Simulation summary

LuBiF6 in P-6 by a learned potential, harmonic, on a structure that the potential relaxed and DFT didn't → edge ratio ν_high/ν_low of the lowest-lying vibrational band gap predicted by an ML potential (1 for a gapless spectrum) 1, zero-point vibrational energy (ZPVE) from a machine-learning interatomic potential 46.9 meV/atom, MLIP vibrational entropy S_vib at 298 K 202.4 J/(mol K)
Rb2NaScF6 in Fm-3m, #225 by PET-MAD, harmonic (on a structure that the potential relaxed and DFT didn't) → edge ratio ν_high/ν_low of the lowest-lying vibrational band gap predicted by an ML potential (1 for a gapless spectrum) 1.22, zero-point vibrational energy (ZPVE) from a machine-learning interatomic potential 39.4 meV/atom, MLIP vibrational entropy S_vib at 298 K 315 J/(mol K), harmonic heat capacity at 298 K by a learned potential 223 J/(mol K)